With r²SCAN+rVV10, we obtain for Ca2YSe3 (P-3m1) a maximum ρλ over the transport axes of 125 ×10⁻¹⁶ Ω m².
Calculations on Ca2Au3Ga (R-3m) (in the Ca2Pd3Ga lattice) with r²SCAN yield an elastic modulus C33 of 207.3 GPa, an elastic modulus C44 of 41.57 GPa, a Hill-averaged Poisson ratio of 0.353, a polycrystalline longitudinal elastic wave velocity vl of 4.160 km/s, a polycrystalline transverse sound velocity of 1.984 km/s and a θD from elastic constants of 250.1 K.
With r²SCAN with HSE06 band edges, we obtain for F on the O site in Ag2BiO3 (Pnn2) (4c site at fractional coordinates (0.11, 0.71, 0.51), chemical potentials from the compound's predicted decomposition products) (remark: further charges may be stable) a formation energy in the +1 charge state with the Fermi level at the valence band maximum of -0.10 eV and a formation energy in the -1 charge state with the Fermi level at the valence band maximum of 1.40 eV.
Calculations on InGeTe2 (Imma) with WC yield a DOS within ~0.4 eV of EF of 0.369 states/eV per atom.
With r²SCAN, we obtain for LaY2Ag3 (P4/mmm) a shear modulus of elasticity of 23.8 GPa, a Young's modulus of elasticity of 63.8 GPa, a Poisson's ratio of 0.34, a calculated density of 7.08 g/cm^3, a bulk modulus B of 65.7 GPa and a universal anisotropy index A^U of 0.41.
Calculations on Fr2LiNbS4 (P-1) with r²SCAN+rVV10 yield a magnitude of the Nb quadrupole coupling constant of 19.0 MHz and a maximum niobium nuclear quadrupole resonance (NQR) frequency of 3.04 MHz.
With rVV10, we obtain for C6HF2N3O6 (C2) (remark: doubtful) a hole eff. mass (directional harmonic avg.) of 3.755 m_0.
With PBEsol, we obtain for BaCaO4 (Cmmm) (1 + 1 superlattice) a conduction-band effective mass of 0.65 m_0.